Simulation summary

- C10H11ClN2OS in P-1: HSE calculated band gap 4.02 eV
- B2 O6 Pb1 Ti1 in R-3: r²SCAN with independent particles and HSE06's gap, where absorption reaches 1 per μm (remark: by direct transitions alone, 0.19 eV above the indirect gap) photon energy at which the absorption coefficient reaches 1 μm⁻¹ 4.28 eV